Computed values

Calculations on rhombohedral Bi2Se3(0001) with a tetragonal LaOBr(001) overlayer with r2SCAN+rVV10 with HSE06 band edges yield a valence band step from Bi2Se3 to LaOBr of -1.89 eV and a conduction band step from Bi2Se3 to LaOBr of 2.92 eV.

Calculations on rhombohedral Sr2Pd6SnB (R-3m, rhombohedral) with r²SCAN yield a L* of 79, a color coordinate a* of -6, a CIE 1976 b* coordinate of 8 and a C* (CIELAB color) of 11.

Calculations on a random solid solution of Cr2Ga0.5Al0.5C (P63/mmc, hexagonal) with r²SCAN yield an enthalpy of mixing of 19.6 meV atom⁻¹, an alloy interaction parameter of 0.313 eV per shared site, a net spin magnetization of 0.00 Bohr magnetons per atom, a crystallographic density Dx of 5.76 g/cm^3 and a volume expansion relative to Vegard's rule of 2.4 %.

Calculations on monoclinic KYCuBr6 (C2, monoclinic) with r2SCAN+rVV10 yield a magnetic moment of 0.00 Bohr magnetons per atom.

Calculations on monoclinic AgAlGe2O6 (C2/c, monoclinic) (300 K) with r²SCAN yield a κL along a in a single 100 nm grain of 1.4 W/mK, a b-axis lattice thermal conductivity of a single 100 nm grain of 1.1 W/mK and a c-axis κph within one 100 nm crystallite of 1.6 W/mK.

With BEEF-vdW, we obtain for La2PtAl3 (R-3m) a calculated energy band gap of 0.00 eV.

With HSE, we obtain for BaMg2(BO3)2 (P-1) an ion-clamped dielectric constant of 2.53, a n of 1.59, a Δn of 0.070, a sub-bandgap reflectance of 0.052 and a high-frequency polarizability α∞ of 12.2 Å³ per formula unit.

With r²SCAN, we obtain for CsGeF3 (R3c) an electron effective mass of 0.81 mₑ.